## AlOBr [Pmmn]
r²SCAN+D3(BJ) results
cell volume (Z = 2): 97.99 Å³

## InI [Pm-3m]
PET-OMat-S (machine-learned potential) results
unit cell volume (2 atoms): 76.05 Å³
volume per atom: 38.03 Å³